First-principles data

Q: What does r²SCAN+U give for KNiAl2(PO4)3·2H2O (C2/c) (at 300 K)?
A: The lattice thermal conductivity at a grain size of 100 nm is 1.8 W/m·K and the C_V/V is 2.25 MJ/(m³ K).